When lithium niobite (LiNbO₂) is calculated with DD-RSH-CAM with spin-orbit coupling, the computed energy by which the lowest direct gap exceeds the band gap with the DD-RSH-CAM functional is 0.00 eV.